First-principles data

When AgGaSi2As4 (I-42m) (temperature: 300, grain: 50) is calculated with Boltzmann equation in PET-MAD, on a structure that the potential relaxed and DFT didn't, the mean lattice thermal conductivity in grains of 50 nm at 300 K by the Boltzmann equation in a learned potential is 3.15 W/(m K).